First-principles data

Calculations on Pt2Cu4Al9 (P-3m1, #164) with HSE06 (remark: doubtful: it includes the strain energy of another functional's geometry) yield a heat of formation of -0.53 eV/atom.
With r2SCAN, we obtain for HfNbW2N4 (P3m1, #156) a heat of formation of -0.74 eV/atom.
Calculations on Nb5Ge3 (I4/mcm) with BEEF-vdW yield a heat of formation of -0.46 eV/atom.
With PET-MAD-S 1.6 (machine-learned potential), we obtain for La6PAs5 (C2/m) a heat of formation of -1.83 eV/atom.
With r2SCAN, we obtain for Ag3Sc(PO4)2 (C2/m, #12) a heat of formation of -2.04 eV/atom.
With r2SCAN, we obtain for La5Al (Cmmm) a heat of formation of -0.11 eV/atom.
Calculations on SrAs2S4 (P1) with r²SCAN+rVV10 yield a heat of formation of -0.79 eV/atom.
With TPSS, we obtain for HfZrCuAgSn4 (Pmm2, #25) (1 + 1 superlattice) (remark: doubtful: it includes the strain energy of another functional's geometry) a heat of formation of -0.30 eV/atom.
With r2SCAN, we obtain for Au3Al2 (Pnma) a heat of formation of -0.33 eV/atom.
Calculations on SrAg3Ga2 (P6/mmm, #191) with r2SCAN yield a heat of formation of -0.23 eV/atom.
Calculations on Cs2BO2(OH) (Pnma, #62) with r2SCAN yield a heat of formation of -2.00 eV/atom.
Calculations on Ti3Cu2O (P4132, #213) with r²SCAN+rVV10 yield a heat of formation of -1.05 eV/atom.
With PET-MAD-S 1.6 (machine-learned potential), we obtain for ordered PdGe0.2Si0.8 (P4/mmm, #123) a heat of formation of -0.22 eV/atom.
With r2SCAN, we obtain for CaPtGe (P21/c, #14) a heat of formation of -0.97 eV/atom.
Calculations on LaMg2In2 (P4/nmm, #129) with r2SCAN yield a heat of formation of -0.42 eV/atom.
With r2SCAN, we obtain for MgZrFe4 (F-43m, #216) a heat of formation of -0.04 eV/atom.